Simulation summary

Calculations on B₄NiSm (I4/mmm, No. 139) with r²SCAN (remark: 4f moments left out) yield a total spin moment of 0.00 μB per formula unit.

With r²SCAN, we obtain for Ba₂FeO₆Pb (Fm3̄m, No. 225) (remark: not the ground state) a total spin moment of 3.96 μB per formula unit.

With r2SCAN+rVV10, we obtain for CoGaSe₃ (C2/m, No. 12) a total spin moment of 0.00 μB per formula unit.

With r²SCAN, we obtain for scheelite-type O₄OsRb a total spin moment of 0.00 μB per formula unit.

Calculations on MgScY₂ (P4/mmm, No. 123) with r²SCAN yield a total spin moment of 1.15 μB per formula unit.

With r2SCAN+rVV10, we obtain for ZnMoB4C16N16 (P-3m1) (remark: the magnetic order is undecided) a total spin moment of 2.00 μB per formula unit.

With r2SCAN+rVV10, we obtain for antifluorite Be₂Si a total spin moment of 0.00 μB per formula unit.

Calculations on Fe₂Ga₃ (I4/mmm, No. 139) with r²SCAN yield a total spin moment of 0.00 μB per formula unit.